{"compound": "Ba3Gd2W2O12", "space_group": "Pn-3m", "method": "hybrid DFT (HSE06)", "computed band-gap energy [eV]": 3.84}
{"compound": "Sc2S2Te", "space_group": "Immm", "system": "biaxially strained by +1.5% in the (001) plane", "method": "optB88-vdW", "computed band-gap energy [eV]": 0.95}
{"compound": "Al5In2Sb4As3", "space_group": "R3m", "system": "2 GPa", "method": "GW (G0W0 from PBEsol)", "computed band-gap energy [eV]": 1.20}
{"compound": "ordered Rb0.5K1.5O", "space_group": "P-4m2", "method": "hybrid DFT (HSE06)", "computed band-gap energy [eV]": 2.92}
{"compound": "ScY2N3(11-20) surface", "space_group": "P-3m1", "system": "8.4 Å thick", "method": "DFT (LDA)", "remark": "doubtful: the gap is so narrow that the bands may be crossed or inverted", "computed band-gap energy [eV]": 0.11}
{"compound": "C7H9N3O", "space_group": "P21/c", "method": "hybrid DFT (HSE06)", "computed band-gap energy [eV]": 3.70}
{"compound": "W2SrO6", "space_group": "C2/m", "method": "r²SCAN+U", "computed band-gap energy [eV]": 1.92}
{"compound": "CuPdSrSb2", "space_group": "I-4m2", "method": "DFT (r2SCAN)", "computed band-gap energy [eV]": 0.00}